First-principles data

According to PET-OMat-S (machine-learned potential), AgCo2Ni (#139) has a unit-cell volume of 100.5 Å³, a number of formula units Z of 2 and a volume per atom of 12.57 Å³.

At the r2SCAN+D3(BJ) level, O4PtSn (#12) shows a unit-cell volume of 145.4 Å³, a number of formula units Z of 2 and a volume per atom of 12.12 Å³.

At the DFT (r2SCAN) level, H3KNi (#194) shows a unit-cell volume (Z = 2) of 125.0 Å³.

At the DFT-PBEsol level, AsClNbO5Rb (#129) shows a unit-cell volume (Z = 2) of 345.4 Å³.